Calculations on orthorhombic intermetallic Zr₃Ir₂Cu (Cmmm, orthorhombic) with DFT (LDA) yield a D(E) averaged from about 0.2 eV below to about 0.2 eV above E_F of 0.672 states/eV per atom.
Calculations on trigonal palladium platinum manganese telluride (PdPtMnTe₆) (P312, trigonal) with MS-B86bl yield a D(E) averaged from about 0.2 eV below to about 0.2 eV above E_F of 0.373 states/eV per atom, a spin polarization P close to the Fermi level of 18.57 % and a largest single-site spin moment (m_max) of 3.197 μB.
Calculations on a (010) surface slab of ordered Sr₀.₅Ca₀.₅Ga (slab thickness of about 8 Å, indexed in the ordered cell, Ca atoms nearest the surface replaced with Ba) with DFT-PBEsol yield a D(E) averaged from about 0.2 eV below to about 0.2 eV above E_F of 0.823 states/eV per atom.
With rev-vdW-DF2, we obtain for monoclinic CN₂TiV₂ (Cm, monoclinic) a D(E) averaged from about 0.2 eV below to about 0.2 eV above E_F of 0.723 states/eV per atom.
With MS-PBEl, we obtain for tetragonal intermetallic Cr₅Mo₄Fe (P4/mmm, tetragonal) a D(E) averaged from about 0.2 eV below to about 0.2 eV above E_F of 0.625 states/eV per atom, a spin polarization P close to the Fermi level of 25.36 % and a largest single-site spin moment (m_max) of 2.367 μB.
With MS-PBEl, we obtain for orthorhombic intermetallic Hf₂Zr₄FeSn₂ (Amm2, orthorhombic) a D(E) averaged from about 0.2 eV below to about 0.2 eV above E_F of 1.022 states/eV per atom.
Calculations on the hexagonal intermetallic ZrRhGa(10-10) surface (P-62m, hexagonal) (12.5-Å-thick slab) with DFT-HSE06 yield a D(E) averaged from about 0.2 eV below to about 0.2 eV above E_F of 0.465 states/eV per atom.
Calculations on Zr7Au (P4/mmm) with DFT-HSE06 yield a D(E) averaged from about 0.2 eV below to about 0.2 eV above E_F of 1.014 states/eV per atom.
Calculations on hexagonal ruthenium boride (Ru₂B₃) (P6₃/mmc, hexagonal) with TASK yield a D(E) averaged from about 0.2 eV below to about 0.2 eV above E_F of 0.170 states/eV per atom.
With DFT (LDA), we obtain for HfPdBi (P-62m) a D(E) averaged from about 0.2 eV below to about 0.2 eV above E_F of 0.748 states/eV per atom.
Calculations on trigonal intermetallic Ta₅Mo (P-3m1, trigonal) with r2SCAN+SOC yield a D(E) averaged from about 0.2 eV below to about 0.2 eV above E_F of 1.076 states/eV per atom.
Calculations on β-MoB (Cmcm) (+1% biaxial strain in the (010) plane) with optB88-vdW yield a D(E) averaged from about 0.2 eV below to about 0.2 eV above E_F of 0.467 states/eV per atom, a ⟨v_F⟩ of 5.564 10⁵ m/s, a strain-induced change in total energy of 3.539 meV per atom and a mean biaxial stress (tension positive) of 5.029 GPa.
With TM, we obtain for tetragonal AsBaMn₂P (I4mm, tetragonal) a D(E) averaged from about 0.2 eV below to about 0.2 eV above E_F of 0.605 states/eV per atom, a spin polarization P close to the Fermi level of -19.42 % and a largest single-site spin moment (m_max) of 1.764 μB.
With DFT (LDA), we obtain for tetragonal intermetallic ScAg₂Ga (P4/mmm, tetragonal) a D(E) averaged from about 0.2 eV below to about 0.2 eV above E_F of 0.487 states/eV per atom and a ⟨v_F⟩ of 4.916 10⁵ m/s.
With DFT-HSE06, we obtain for orthorhombic intermetallic BaSnBi₂ (Cmcm, orthorhombic) (remark: doubtful) a D(E) averaged from about 0.2 eV below to about 0.2 eV above E_F of 0.331 states/eV per atom.
Calculations on Zr3Ga (P63/mmc) with TASK yield a D(E) averaged from about 0.2 eV below to about 0.2 eV above E_F of 0.760 states/eV per atom.
With mTASK, we obtain for hexagonal gadolinium titanium oxide (GdTiO₃) (P6₃/mmc, hexagonal) (remark: doubtful) a D(E) averaged from about 0.2 eV below to about 0.2 eV above E_F of 0.483 states/eV per atom, a spin polarization P close to the Fermi level of -100 % and a largest single-site spin moment (m_max) of 6.749 μB.
Calculations on orthorhombic barium palladium germanide (BaPd₃Ge) (Imma, orthorhombic) with r2SCAN+rVV10 yield a D(E) averaged from about 0.2 eV below to about 0.2 eV above E_F of 0.421 states/eV per atom.
Calculations on tetragonal intermetallic Cu₈Ga (I4/mmm, tetragonal) with DFT-r2SCAN yield a D(E) averaged from about 0.2 eV below to about 0.2 eV above E_F of 0.310 states/eV per atom.
Calculations on ZrIr2Co (P4/mmm) (-3.6% biaxial strain in the (100) plane, other dimensions held) with WC (remark: doubtful: the average over energy may be far from the value at the Fermi level itself, and can even change the other way) yield a D(E) averaged from about 0.2 eV below to about 0.2 eV above E_F of 0.818 states/eV per atom.
Calculations on tetragonal B₃N₅Sb₂ (I-4m2, tetragonal) with SCAN+rVV10 yield a D(E) averaged from about 0.2 eV below to about 0.2 eV above E_F of 0.127 states/eV per atom.
With DFT-r2SCAN, we obtain for cubic intermetallic TiV₂Mn (Fm-3m, cubic) (remark: doubtful: a missing or small moment may come from starting with too little spin, or none) a D(E) averaged from about 0.2 eV below to about 0.2 eV above E_F of 1.395 states/eV per atom, a ⟨v_F⟩ of 3.548 10⁵ m/s, a Voigt–Reuss–Hill shear modulus of 41.01 GPa, a Young's modulus E in the Hill approximation of 114.9 GPa, a C11 of 296.1 GPa and a C12 of 141.6 GPa.
Calculations on rhombohedral magnesium mercury platinum silicide (MgHgPt₃Si) (R3m, rhombohedral) with v2-sregTM yield a D(E) averaged from about 0.2 eV below to about 0.2 eV above E_F of 0.192 states/eV per atom.
Calculations on hexagonal C₂SeSnTi₄ (P-6m2, hexagonal) with TM yield a D(E) averaged from about 0.2 eV below to about 0.2 eV above E_F of 0.432 states/eV per atom.
In experiments on Fe3Al (Fm-3m), the ordered moment is 2.14 μB (for Fe, Fe I site). Calculations on tetragonal triiron aluminide (Fe₃Al) (I4/mmm, tetragonal) (ferromagnetic) with OFR2 yield a D(E) averaged from about 0.2 eV below to about 0.2 eV above E_F of 0.824 states/eV per atom, a spin polarization P close to the Fermi level of -51.90 % and a largest single-site spin moment (m_max) of 2.346 μB.
Calculations on tetragonal intermetallic La₂PdCu (P4/mmm, tetragonal) with DFT-HSE06 yield a D(E) averaged from about 0.2 eV below to about 0.2 eV above E_F of 0.666 states/eV per atom and a ⟨v_F⟩ of 5.509 10⁵ m/s.
Calculations on cubic GeNSc₃ (Pm-3m, cubic) (6 GPa) with DFT-HSE06 yield a D(E) averaged from about 0.2 eV below to about 0.2 eV above E_F of 0.435 states/eV per atom.
Calculations on the (001) surface of Fe2PdNi6 (C2/m) (21.4 Å film) with DFT-HSE06 yield a D(E) averaged from about 0.2 eV below to about 0.2 eV above E_F of 0.341 states/eV per atom, a spin polarization P close to the Fermi level of -36.93 % and a largest single-site spin moment (m_max) of 3.459 μB.
Calculations on FeIr2Mg3 (P4/mmm) with BLYP (remark: not the ground state) yield a D(E) averaged from about 0.2 eV below to about 0.2 eV above E_F of 0.671 states/eV per atom, a spin polarization P close to the Fermi level of -60.20 % and a largest single-site spin moment (m_max) of 2.740 μB.
Calculations on tetragonal intermetallic V₂Cu₃ (I4/mmm, tetragonal) (keeping the V₂Co₃ lattice) with DFT-PBEsol yield a D(E) averaged from about 0.2 eV below to about 0.2 eV above E_F of 0.874 states/eV per atom.
Calculations on trigonal MoReS₃Te (P3m1, trigonal) (3 GPa) with HSE06+D3(BJ) yield a D(E) averaged from about 0.2 eV below to about 0.2 eV above E_F of 0.264 states/eV per atom.
With r2SCAN+rVV10, we obtain for rhombohedral intermetallic Ni₂CuIn₄ (R-3m, rhombohedral) (keeping the Ni₂CuSn₄ lattice) a D(E) averaged from about 0.2 eV below to about 0.2 eV above E_F of 0.502 states/eV per atom.